First-principles data

r²SCAN+rVV10 run on film of LuMg(110) on Pt3Ge2(100) finished: ideal work of separation (W_sep) = 3.81 J/m^2, shortest interfacial contact distance = 2.62 Å, Φ(LuMg) − Φ(Pt3Ge2) = -1.16 eV
r2SCAN run on V2FeRu3 (space group P4/mmm) finished: ω_p = 3.77 eV, rms electron group velocity at E_F = 3.07 ×10⁵ m/s, λ × ρ_0 = 11.9 ×10⁻¹⁶ Ω m², minimum plasma energy ħω_p = 2.95 eV, ω_p,max = 4.12 eV, electrical resistivity times electron mean free path (ρ·λ) for transport along the best axis = 10.1 ×10⁻¹⁶ Ω m²